Computed values

Compound & Space group & System & Theory & Remark & Result \\
\hline
trigonal InSb$_{4}$Te$_{7}$ & P-3m1, trigonal & - & r2SCAN+rVV10 & - & elastic shear modulus 16.9 GPa; E-modulus 43.4 GPa; Poisson's ratio (μ) 0.28; density 6.43 g/cm3; incompressibility K 31.8 GPa; A^U 1.8 \\
orthorhombic NbTiO$_{4}$ & Cmmm, orthorhombic & - & r2SCAN+U & - & width of the energy range where the principal components of Re ε differ in sign 0.00 eV; mean imaginary dielectric constant ε₂ due to interband transitions at wavelengths of 800 to 2500 nm 4.2 \\
tetragonal AuNbTa & P4/nmm, tetragonal & - & PBEsol+DMFT & - & largest paramagnetic-state d-shell local moment at long times 0.083 Bohr magnetons; largest equal-time local magnetic moment of any d shell 1.719 Bohr magnetons; quasiparticle mass enhancement 1.035 \\
trigonal GeO$_{2}$(01-11) grown on Bi$_{4}$Ge$_{3}$O$_{12}$(100), lattice match 2 & - & - & r2SCAN+rVV10 & - & shortest interfacial contact distance 1.69 Å \\
ZnIn$_{2}$Se$_{4}$(100) covered by ZrRh$_{3}$(110) & - & - & r2SCAN+rVV10 with HSE06 band edges & this method failed a lab check: a barrier's change between two metals on one substrate & n-type Schottky barrier height 0.793 eV; p-type Schottky barrier height 1.02 eV \\
tetragonal Nb$_{2}$TaCa$_{4}$LiO$_{12}$ & I4/mmm, tetragonal & - & PBEsol & - & mean atomic volume 12.3 Å3/atom \\
monoclinic C$_{2}$H$_{3}$AgClN & P2$_{1}$/m, monoclinic & P = 3 GPa & r2SCAN+D3(BJ) & - & minimum optical phonon frequency ω$_{min}$ at the Γ point (imaginary modes negative) 33.42 cm^-1 \\
orthorhombic NaNpO$_{5}$C & Pmn2$_{1}$, orthorhombic & - & r2SCAN & - & nearest-neighbour C–O distance 1.27 Å; nearest-neighbour Np–O distance 1.82 Å; nearest-neighbour Na–O distance 2.35 Å \\
tetragonal Ru$_{2}$YSiP & I4mm, tetragonal & - & r2SCAN & - & density 7.272 g/cm3; mean nearest-neighbour distance 2.495 Å; lattice constant a 4.095 Å; cell parameter along the c axis 9.537 Å; mean Ru-site bond distance (CN = 4) 2.350 Å \\
cubic PbFe$_{3}$Ba$_{4}$O$_{12}$ & Im-3m, cubic & Ba-site Ca, 1/8 substitution & PBEsol & - & mean density of states in a window of roughly ±0.4 eV centred on E$_{F}$ 0.264 states/eV per atom; total magnetic moment per cell 23.03 Bohr magnetons; maximum site-projected spin moment 2.907 Bohr magnetons \\
trigonal Ag$_{3}$ZrY$_{2}$ & P-3m1, trigonal & - & LDA & - & mean density of states in a window of roughly ±0.2 eV centred on E$_{F}$ 1.238 states/eV per atom \\
triclinic V$_{4}$O$_{5}$F$_{7}$ & P1, triclinic & - & r2SCAN+U & - & V 3d electron count per atom (filled states) 2.8; centroid of the occupied V 3d PDOS (E$_{VBM}$ = 0) -3.76 eV; O 2p electron count per atom (filled states) 4.6; centroid of the occupied O 2p PDOS (E$_{VBM}$ = 0) -3.53 eV; F 2p electron count per atom (filled states) 5.6; centroid of the occupied F 2p PDOS (E$_{VBM}$ = 0) -4.54 eV \\
orthorhombic ordered CdSe$_{0.25}$Te$_{0.75}$ & Amm2, orthorhombic & - & PBEsol & - & mean atomic volume 32.6 Å3/atom \\
monoclinic VP$_{4}$ (vanadium tetraphosphide) & C2/c, monoclinic & - & r2SCAN & - & effective electron mass at 5° to the a direction 0.50 m0; electron effective mass at 5° from the normal to the ab plane 1.1 m0; electron effective mass along [010] 3.9 m0 \\
monoclinic C$_{10}$H$_{4}$N$_{2}$S$_{4}$ & P2$_{1}$/c, monoclinic & - & r2SCAN+rVV10 & - & electron effective mass at 9° from the normal to the bc plane 4.2 m0; electron effective mass along [010] 4.2 m0; effective mass of electrons at an angle of 9° to the crystallographic c axis 22 m0 \\
tetragonal GaCo$_{2}$V$_{2}$Sb & I-42d, tetragonal & temperature: 300 K & r2SCAN & - & cutoff frequency for 50% of the phonon heat transport in 100 nm grains 92 cm^-1; cutoff frequency for 90% of the phonon heat transport in 100 nm grains 212 cm^-1 \\